PET-MAD-S 1.6 (machine-learned potential) run on In₂Al₂BP₅ [Cm] finished: unit-cell volume = 406.3 Å³, number of formula units Z = 2
PET-OMAD-S (machine-learned potential) run on Ga4In2N2Sb3As [P1] finished: unit-cell volume (Z = 1) = 267.2 Å³
MACE-MPA-0 (machine-learned potential) run on GaTa [Cmmm] finished: unit-cell volume = 67.18 Å³, number of atoms in the cell = 4, volume per atom = 16.80 Å³
GGA-PBEsol run on SrRh₂Bi₂ [P2₁/m] finished: unit-cell volume (Z = 2) = 236.6 Å³
r²SCAN run on Cu₄ScS₄ [I4̄2m] finished: unit-cell volume (18 atoms) = 321.5 Å³
SevenNet-l3i5 (machine-learned potential) run on phenacite-type germanium nitride finished: unit-cell volume = 177.7 Å³, number of formula units Z = 2
GGA-PBEsol run on Au₂Se [Pn3̄m] (remark: doubtful) finished: unit-cell volume (6 atoms) = 166.5 Å³, volume per atom = 27.75 Å³
GGA-PBEsol run on InGa₃N₄ [Cm] finished: unit-cell volume = 197.4 Å³, number of formula units Z = 2, volume per atom = 12.34 Å³
r²SCAN+rVV10 run on BiAuSc₂O₆ [Cm] finished: unit-cell volume = 501.2 Å³, number of formula units Z = 4
r²SCAN run on Nb₂Fe₃Ga [P6₃/mmc] finished: unit-cell volume (12 atoms) = 166.8 Å³
PET-OMat-S (machine-learned potential) run on CsLiAu2S2 [C2/m] finished: unit-cell volume = 391.5 Å³, number of formula units Z = 2
rVV10 run on SnGeSb₄S₈ [R3̄m] finished: unit-cell volume (hexagonal axes, 42 atoms) = 1034 Å³
r²SCAN+rVV10 run on YTa₃N₆ [P2₁/m] finished: unit-cell volume = 225.4 Å³, number of atoms in the cell = 20
r²SCAN run on vacancy-ordered double perovskite rubidium hexachlorostannate finished: unit-cell volume (36 atoms) = 1048 Å³
r²SCAN run on NbNiRhAl₃ [I4/mmm] finished: unit-cell volume = 334.1 Å³, number of atoms in the cell = 24, volume per atom = 13.92 Å³
r²SCAN+rVV10 run on C17H13CuIN3S [P-1] finished: unit-cell volume = 816.5 Å³, number of atoms in the cell = 72
r²SCAN run on Y₆Ir₅ [Immm] finished: unit-cell volume (22 atoms) = 494.1 Å³
r²SCAN+rVV10 run on NaLi₃TiSe₄ [P4̄3m] finished: unit-cell volume (Z = 1) = 229.3 Å³, volume per atom = 25.48 Å³
DFT-LDA run on YNi₂B₂ [I4/mmm] finished: unit-cell volume = 108.1 Å³, number of formula units Z = 2
PET-OMat-S (machine-learned potential) run on RuSi₂ [Fm3̄m] finished: unit-cell volume = 183.1 Å³, number of atoms in the cell = 12
GGA-PBEsol run on InCdGaF₆ [P312] finished: unit-cell volume = 152.5 Å³, number of formula units Z = 1
GGA-PBEsol run on indium antimonide-I finished: unit-cell volume = 277.6 Å³, number of atoms in the cell = 8, volume per atom = 34.70 Å³
SevenNet-0 (machine-learned potential) run on BaSrRu2O6 [Imm2] finished: unit-cell volume (20 atoms) = 260.9 Å³
r²SCAN run on GdAuSn [Pnma] finished: unit-cell volume = 282.5 Å³, number of formula units Z = 4
DFT-LDA run on cubic perovskite calcium stannate finished: unit-cell volume = 63.17 Å³, number of atoms in the cell = 5
TM run on Ag5Cu [P4/mmm] finished: unit-cell volume (6 atoms) = 95.26 Å³
vdW-DF3-opt1 run on Cs₂LaAgI₆ [P3̄m1] finished: unit-cell volume = 423.6 Å³, number of formula units Z = 1, volume per atom = 42.36 Å³
DFT-LDA run on PbMgS2 [P3m1] finished: unit-cell volume = 110.1 Å³, number of formula units Z = 1, volume per atom = 27.54 Å³
r²SCAN run on Sr(N₃)₂ (strontium azide) [Ccce] finished: unit-cell volume (28 atoms) = 422.5 Å³
optB86b-vdW run on Sc₆InN₇ [R3̄] finished: unit-cell volume (hexagonal axes, 42 atoms) = 484.9 Å³
r²SCAN run on ordered K₀.₅Na₀.₅C [Pnma] finished: unit-cell volume = 305.9 Å³, number of atoms in the cell = 16
DFT-LDA run on MoSi2-type Ti2Pd [I4/mmm] finished: unit-cell volume = 90.57 Å³, number of atoms in the cell = 6